First-principles data

r2SCAN predicts that BaY2Mg2C3 (R-3m) has a density of 4.33 g/cc, an energy relative to competing phases of 479 meV/atom, an atomization energy per atom of 4.42 eV per atom and a DOS at EF of 0.60 per eV per atom.
r2SCAN predicts that Ga5PAsSb3 (R3m) has a density of 5.264 g/cc, a mean nearest-neighbour (NN) spacing of 2.506 Å, a unit-cell edge length a of 4.181 Å and an average of the 4 shortest interatomic distances from the Ga site of 2.563 Å.
r2SCAN+rVV10 predicts that Sn2(PO4)Cl (P-1) has a density of 4.23 g/cc, an energy relative to competing phases of 7 meV/atom and an atomization energy per atom of 4.78 eV per atom.
r2SCAN gives Cu6GeAs (Fm-3m) a density of 8.71 g/cc, an energy relative to competing phases of 61 meV/atom, an atomization energy per atom of 3.72 eV per atom and a DOS at EF of 0.30 per eV per atom.
r2SCAN predicts that V2IrC (R-3m) has a density of 11.13 g/cc, a mean nearest-neighbour (NN) spacing of 2.168 Å, a unit-cell edge length a of 2.841 Å, a cell parameter along the c axis of 19.59 Å and an average of the 12 shortest interatomic distances from the Ir site of 2.765 Å.
r2SCAN+rVV10 gives alpha-UO3 (P-3m1) a density of 9.37 g/cc, an energy relative to competing phases of 39 meV/atom and an atomization energy per atom of 6.84 eV per atom. As measured, it has a density of 8.34 g/cm³ (α, hexagonal, X-ray).
r2SCAN gives TcAg2Zn (P4/nmm) a density of 10.03 g/cc, an energy relative to competing phases of 95 meV/atom, an atomization energy per atom of 3.33 eV per atom and a DOS at EF of 0.37 per eV per atom.
r2SCAN predicts that La2Pt4AgP3 (P-4m2) has a density of 11.2 g/cc.